Calculated properties

Compound  Functional  Remark  Electronic dielectric constant  Static dielectric constant
amorphous Si0.57Al0.26Zr0.11B0.06O0.826N0.676  r2SCAN+rVV10  a learned potential made the glass  3.43  8.64
amorphous (TiO2)0.84(TeO2)0.16  r2SCAN+rVV10  a learned potential made the glass  5.37  27.7